According to r2SCAN meta-GGA, Nb2Hf3Sb3 (P4/nmm, tetragonal) has a cell volume V (16 atoms) of 341.8 Å³.
According to r2SCAN meta-GGA, Ga3PdAgRhY3 (P-6, hexagonal) has a unit cell volume of 178.4 Å³, a number of atoms in the cell of 9 and a volume per atom of 19.83 Å³.
At the r2SCAN meta-GGA level, Cu4CdHgCl8 (Amm2) shows a unit cell volume of 659.8 Å³, a number of formula units Z of 2 and a volume per atom of 23.56 Å³.
According to r2SCAN meta-GGA, Ca2Ag (I4/mcm) has a unit cell volume (12 atoms) of 372.8 Å³ and a volume per atom of 31.07 Å³.
According to DFT (PBEsol), In3CuRh2 (Cmmm, orthorhombic) has a unit cell volume of 195.6 Å³ and a number of atoms in the cell of 12.
At the r2SCAN+U level, IrMnBi2O8 (Cmmm, orthorhombic) shows a cell volume V of 305.0 Å³ and a number of atoms in the cell of 24.
According to r2SCAN meta-GGA, Ir4LuB4 (I4_1/acd, tetragonal) has a unit-cell volume of 846.0 Å³ and a number of atoms in the cell of 72.
According to DFT (PBEsol), NiCuAg6La4 (Fmm2, orthorhombic) has a volume of the conventional unit cell of 1081 Å³ and a number of atoms in the cell of 48.